Simulation summary

We ran r²SCAN+rVV10 on PbHfO3 [C2/m] and found that its volume of the conventional unit cell (20 atoms) is 300.6 Å³.
We ran DFT (PBEsol) on LuZr [Cm] and found that its volume of the conventional unit cell is 393.7 Å³, its number of formula units Z is 8 and its volume per atom is 24.61 Å³.
When RhIn3 [Cmcm] is calculated with DFT (r2SCAN), the volume of the conventional unit cell (Z = 4) is 332.3 Å³ and the volume per atom is 20.77 Å³.
We ran hybrid DFT (HSE06) on WRuIrCo [Pmmm] and found that its volume of the conventional unit cell is 52.69 Å³ and its number of atoms in the cell is 4.
When PbSb2O6-type CaSb2O6 is calculated with PBE+D3, the volume of the conventional unit cell is 126.9 Å³ and the number of atoms in the cell is 9.
We ran DFT (PBEsol) on CuPt-ordered Al0.5Ga0.5As [R3m] and found that its volume of the conventional unit cell (hexagonal axes, 12 atoms) is 273.8 Å³.
When rock-salt LiBr is calculated with rev-vdW-DF2, the volume of the conventional unit cell (8 atoms) is 162.7 Å³ and the volume per atom is 20.34 Å³.
We ran DFT-LDA on In2Ga3As5 [R3m] and found that its volume of the conventional unit cell (hexagonal axes) is 738.7 Å³, its number of formula units Z is 3 and its volume per atom is 24.62 Å³.
We ran DFT (r2SCAN) on TcIr3Al4 [Pmmm] and found that its volume of the conventional unit cell (8 atoms) is 107.9 Å³ and its volume per atom is 13.49 Å³.
When Ta4W [R-3m] is calculated with r²SCAN+rVV10, the volume of the conventional unit cell (hexagonal axes) is 261.9 Å³ and the number of formula units Z is 3.
We ran r²SCAN+rVV10 on KAuI3 [C2/m] and found that its volume of the conventional unit cell is 771.2 Å³ and its number of atoms in the cell is 20.
When LiRuSe3 [R-3] is calculated with DFT (PBEsol), the volume of the conventional unit cell (hexagonal axes, Z = 6) is 571.7 Å³ and the volume per atom is 19.06 Å³.
When Ca3CdO2S2 [Pmm2] is calculated with hybrid DFT (HSE06), the volume of the conventional unit cell is 150.0 Å³ and the number of formula units Z is 1.
When scheelite-type CaWO4 is calculated with DFT (r2SCAN), the volume of the conventional unit cell is 314.1 Å³ and the number of atoms in the cell is 24.
When Nb2V2Si3 [C2/m] is calculated with MACE-MPA-0 (machine-learned potential), the volume of the conventional unit cell (14 atoms) is 201.1 Å³.
When ordered Ba0.5Sr0.5RhCoAs2 [C222] is calculated with SOGGA, the volume of the conventional unit cell is 377.8 Å³ and the number of atoms in the cell is 20.
When BiCdO2I [Amm2] is calculated with r²SCAN+D4, the volume of the conventional unit cell is 216.3 Å³ and the number of formula units Z is 2.
When ordered PbS0.5Se0.5 [R-3m] is calculated with DFT (PBEsol), the volume of the conventional unit cell (hexagonal axes, 12 atoms) is 323.0 Å³.
When SnTc2F8 [C2/m] is calculated with r²SCAN+rVV10, the volume of the conventional unit cell is 315.7 Å³ and the number of atoms in the cell is 22.
We ran HSE06+D3 on Be3ZnPo4 [Pmn21] and found that its volume of the conventional unit cell is 401.4 Å³ and its number of atoms in the cell is 16.
We ran DFT (r2SCAN) on ZnSiSb2 [Pna2_1] and found that its volume of the conventional unit cell (Z = 4) is 440.8 Å³.
When FeNi2ReO6 [R3] is calculated with PBE+U, the volume of the conventional unit cell (hexagonal axes, Z = 3) is 317.4 Å³.
When GaSe [C2/c] is calculated with r²SCAN+rVV10, the volume of the conventional unit cell is 1624 Å³ and the number of atoms in the cell is 64.
We ran DFT (PBE) on LaLuAl2O6 [Imm2] and found that its volume of the conventional unit cell is 212.7 Å³, its number of atoms in the cell is 20 and its volume per atom is 10.63 Å³.
When Al4P3As [P-4m2] is calculated with rSCAN, the volume of the conventional unit cell is 168.5 Å³ and the number of formula units Z is 1.
When wurtzite CdSe [P63mc] is calculated with PBE+D3(BJ), the volume of the conventional unit cell (4 atoms) is 115.6 Å³ and the volume per atom is 28.90 Å³.
We ran DFT (PBEsol) on Ag2CuTiSe4 [I-4] and found that its volume of the conventional unit cell is 377.6 Å³, its number of formula units Z is 2 and its volume per atom is 23.60 Å³.
When KBiS2 [R-3m] is calculated with DFT (PBE), the volume of the conventional unit cell (hexagonal axes, 12 atoms) is 334.6 Å³.
When ScTaO4 [P-4m2] is calculated with PET-OMAD-S+D3(BJ) (machine-learned potential), the volume of the conventional unit cell is 61.04 Å³ and the number of formula units Z is 1.
When MgZr2Ti [P4/mmm] is calculated with MACE-MPA-0 (machine-learned potential), the volume of the conventional unit cell (4 atoms) is 86.10 Å³.
When YScPdPt [F-43m] is calculated with DFT (r2SCAN), the volume of the conventional unit cell (Z = 4) is 312.5 Å³.
When ZrNbGa [I4/mmm] is calculated with DFT (r2SCAN), the volume of the conventional unit cell (12 atoms) is 226.6 Å³.